1. TaNb2Mn in Immm, on the lattice of HfNb2Mn: LDA DOS within ~0.2 eV of EF 0.644 states/eV per atom, average vF 5.043 10⁵ m/s
2. Sr2Mo2CP2 in C2/m, (100)-plane biaxial strain: +1%: PBEsol DOS within ~0.2 eV of EF 0.670 states/eV per atom, E_strained − E_unstrained 1.365 meV per atom, mean biaxial stress (tension positive) 1.173 GPa
3. hcp rubidium in P63/mmc: WC DOS within ~0.2 eV of EF 0.907 states/eV per atom, average vF 7.150 10⁵ m/s
4. NiPtPdSi3 in P4mm, at 20 GPa: PBEsol DOS within ~0.2 eV of EF 0.266 states/eV per atom